First-principles data

Crystal & Space group & Functional & Remark & net magnetic moment per f.u. [μB] \\
\hline
AsTe$_2$ & P$\bar{3}$m1, #164 & r²SCAN+D4 & - & 0.00 \\
MnCoAs & Pnma, #62 & r2SCAN & - & 3.08 \\
Ti$_5$C$_4$Bi & P6$_3$/mmc, #194 & r2SCAN & - & 0.00 \\
PdNiCu$_2$ & R$\bar{3}$m, #166 & HISS & another spin order may be lower & 1.23 \\
Sr2MgPt2 & Immm & r2SCAN & - & 0.00 \\
Cu$_2$AgP$_6$ & P2$_1$/c, #14 & r2SCAN & - & 0.00 \\
MnF3 & Fm-3m & r²SCAN+U & - & 4.0 \\
ScRhSi & Pnma, #62 & PBE & - & 0.00 \\
RbEuSiS4 & P212121 & r²SCAN+rVV10 & - & 6.00 \\
SrRh2O6 & P-31m & SCAN & other calculations of this phase find no net moment & 4.01 \\
LaNi$_2$Al$_3$ & P6/mmm, #191 & r2SCAN & - & 0.00 \\
Ga$_2$S$_3$ (gallium(III) sulfide) & C2/c, #15 & r2SCAN & - & 0.00 \\
CsNbOBr$_4$ & C2, #5 & HSE06 & - & 0.00 \\
Pb$_2$TiVO$_6$ & Pmm2, #25 & r²SCAN+U & - & 0.00 \\
Zn$_{16}$W$_7$MoO$_{32}$ & C2, #5 & r²SCAN+U & - & 0.00 \\
β-zirconium nitride bromide & - & r²SCAN+D4 & - & 0.00 \\
Au3TeI & P21/m & r²SCAN+rVV10 & - & 0.00 \\
RbScSiO$_4$ & I$\bar{4}$, #82 & r2SCAN & - & 0.00 \\
Mo$_2$ReIr$_2$B$_3$ & P3m1, #156 & r2SCAN & - & 0.00 \\
MnPt$_2$O$_6$ & P$\bar{3}$1m, #162 & PBEsol+SOC & other calculations of this phase find no net moment & 2.99 \\
Co3Sb4O6F6 & R3 & r²SCAN+U+rVV10 & - & 0.00 \\
Sc$_2$CuSe & Pnma, #62 & r2SCAN & the magnetic order is undecided & 0.3 \\
AlSbI$_4$Br$_2$ & P$\bar{1}$, #2 & r²SCAN+rVV10 & - & 0.00 \\
Na$_2$MnFeF$_6$ & C2/m, #12 & HSE03 & not the ground state & 9.0 \\